Computed values

At the r2SCAN level, Ir6RuTi (space group P4/mmm, #123) shows a nearest neighbours (Ir–Ir) of 2.68 Å, a nearest neighbours (Ru–Ir) of 2.70 Å and a nearest neighbours (Ti–Ir) of 2.72 Å.
According to r2SCAN+rVV10, BeNaCl3 (space group P-1, #2) has a nearest neighbours (Be–Cl) of 1.97 Å and a nearest neighbours (Na–Cl) of 2.72 Å.
At the r2SCAN level, AlCu8Si2 (space group Immm, #71) shows a nearest neighbours (Cu–Si) of 2.37 Å, a nearest neighbours (Cu–Al) of 2.49 Å and a nearest neighbours (Cu–Cu) of 2.49 Å.
According to r2SCAN, Sc6AsTe3Se2 (space group C2/m, #12) has a nearest neighbours (Sc–As) of 2.65 Å, a nearest neighbours (Sc–Se) of 2.73 Å and a nearest neighbours (Sc–Te) of 2.97 Å.
According to r2SCAN, Mg2Sr6Ba (space group P4/mmm, #123) has a nearest neighbours (Mg–Mg) of 2.94 Å, a nearest neighbours (Sr–Mg) of 3.62 Å, a nearest neighbours (Sr–Sr) of 4.11 Å and a nearest neighbours (Ba–Mg) of 4.36 Å.
At the r2SCAN level, HoNi5Si3 (space group Pnma) shows a nearest neighbours (Ni–Si) of 2.24 Å and a nearest neighbours (Ho–Si) of 2.89 Å.
According to r2SCAN, Mo6GeSi (space group Pm-3, #200) has a nearest neighbours (Mo–Mo) of 2.43 Å, a nearest neighbours (Mo–Si) of 2.74 Å and a nearest neighbours (Mo–Ge) of 2.75 Å.
At the r2SCAN level, MnWTa2 (space group Fm-3m, #225) shows a nearest neighbours (Ta–Mn) of 2.73 Å and a nearest neighbours (Ta–W) of 2.73 Å.
At the r2SCAN level, PdCoLaGe2 (space group I-4m2, #119) shows a nearest neighbours (Co–Ge) of 2.47 Å, a nearest neighbours (Pd–Ge) of 2.47 Å and a nearest neighbours (La–Ge) of 3.29 Å.
According to r2SCAN, Zn5Pd2Ba (space group Immm, #71) has a nearest neighbours (Pd–Zn) of 2.46 Å and a nearest neighbours (Ba–Pd) of 3.35 Å.
According to r2SCAN+U, Mg2Nb2MoO8 (space group C2/c) has a nearest neighbours (Nb–O) of 1.91 Å, a nearest neighbours (Mg–O) of 1.98 Å and a nearest neighbours (Mo–O) of 2.13 Å.
According to r2SCAN, AlNiSi (space group F-43m, #216) has a nearest neighbours (Ni–Al) of 2.37 Å and a nearest neighbours (Ni–Si) of 2.37 Å.
At the r2SCAN+U level, CeLiCsBr5 (space group C2/c, #15) shows a nearest neighbours (Li–Br) of 2.56 Å, a nearest neighbours (Ce–Br) of 2.91 Å and a nearest neighbours (Cs–Br) of 3.55 Å.
According to r2SCAN+rVV10, TlNdSiS4 (space group P21/m) has a nearest neighbours (Si–S) of 2.10 Å, a nearest neighbours (Nd–S) of 2.85 Å and a nearest neighbours (Tl–S) of 3.24 Å.
According to r2SCAN+rVV10, Au2NaK3As2 (space group Pm, #6) has a nearest neighbours (Au–As) of 2.50 Å, a nearest neighbours (Na–As) of 3.12 Å, a nearest neighbours (K–As) of 3.23 Å and a nearest neighbours (K–Na) of 3.34 Å.
At the r2SCAN level, Zn3AuSr2Ge4 (space group P-4m2, #115) shows a nearest neighbours (Zn–Ge) of 2.48 Å, a nearest neighbours (Au–Ge) of 2.63 Å and a nearest neighbours (Sr–Ge) of 3.33 Å.
At the r2SCAN level, Rb6Ag2O (space group P63mc) shows a nearest neighbours (Rb–O) of 2.71 Å and a nearest neighbours (Rb–Ag) of 3.93 Å.
At the r2SCAN level, RhLa2Ge3 (space group Pmm2, #25) shows a nearest neighbours (Rh–Ge) of 2.43 Å, a nearest neighbours (Ge–Ge) of 2.50 Å, a nearest neighbours (La–Rh) of 3.19 Å and a nearest neighbours (La–Ge) of 3.20 Å.
According to r2SCAN, NpFeTlO6 (space group P-31c, #163) has a nearest neighbours (Fe–O) of 2.02 Å, a nearest neighbours (Np–O) of 2.06 Å and a nearest neighbours (Tl–O) of 2.29 Å.
According to r2SCAN, Pd14FeCr (space group P4/mmm, #123) has a nearest neighbours (Fe–Pd) of 2.71 Å, a nearest neighbours (Pd–Pd) of 2.71 Å and a nearest neighbours (Cr–Pd) of 2.72 Å.
According to r2SCAN, Zn4PdNi (space group C2/m, #12) has a nearest neighbours (Ni–Zn) of 2.57 Å, a nearest neighbours (Zn–Zn) of 2.59 Å and a nearest neighbours (Pd–Zn) of 2.63 Å.
According to r2SCAN, CuNi3 (space group R-3m, #166) has a nearest neighbours (Ni–Cu) of 2.41 Å and a nearest neighbours (Ni–Ni) of 2.41 Å.
According to r2SCAN, thortveitite-type indium pyrosilicate has a nearest neighbours (Si–O) of 1.61 Å and a nearest neighbours (In–O) of 2.12 Å.
According to r2SCAN+rVV10, Mn3LiS4F2 (space group P-3m1, #164) has a nearest neighbours (Mn–F) of 2.17 Å, a nearest neighbours (Mn–S) of 2.35 Å and a nearest neighbours (Li–S) of 2.58 Å.
At the r2SCAN level, FeCoRhIr (space group Pmmm) shows a nearest neighbours (Co–Rh) of 2.59 Å and a nearest neighbours (Fe–Ir) of 2.59 Å.
According to r2SCAN+U, TiBi25O39 (space group P1, #1) has a nearest neighbours (Ti–O) of 1.82 Å and a nearest neighbours (Bi–O) of 2.07 Å.
At the r2SCAN+U+rVV10 level, Cs2MoI4Cl2 (space group P-1) shows a nearest neighbours (Mo–Cl) of 2.46 Å, a nearest neighbours (Mo–I) of 2.84 Å and a nearest neighbours (Cs–Cl) of 3.40 Å.
At the r2SCAN level, BeLi2GeO4 (space group I-4, #82) shows a nearest neighbours (Be–O) of 1.65 Å, a nearest neighbours (Ge–O) of 1.76 Å and a nearest neighbours (Li–O) of 1.96 Å.
According to r2SCAN, La2Ge3Si (space group Pmm2, #25) has a nearest neighbours (Ge–Si) of 2.43 Å, a nearest neighbours (Ge–Ge) of 2.52 Å, a nearest neighbours (La–Ge) of 3.23 Å and a nearest neighbours (La–Si) of 3.23 Å.
At the r2SCAN level, Fe11VLa (space group Imm2, #44) shows a nearest neighbours (V–Fe) of 2.36 Å, a nearest neighbours (Fe–Fe) of 2.38 Å and a nearest neighbours (La–Fe) of 3.09 Å.
At the r2SCAN level, Ga4Au3RhLa2 (space group P-4m2, #115) shows a nearest neighbours (Au–Ga) of 2.54 Å, a nearest neighbours (Rh–Ga) of 2.54 Å and a nearest neighbours (La–Au) of 3.34 Å.
According to r2SCAN+rVV10, IrNbS4 (space group Pmn21, #31) has a nearest neighbours (Nb–S) of 2.34 Å and a nearest neighbours (Ir–S) of 2.38 Å.